Simulation summary

HSE06 run on MgPd2Cu, (110) film, about 11 Å thick, with Al for the outermost Cu finished: density of states within about 0.2 eV of the Fermi level = 0.284 states/eV per atom
PBEsol run on Cu2C2N2SeS [P3m1], 1 + 1 superlattice finished: volume = 18.0 Å³ per atom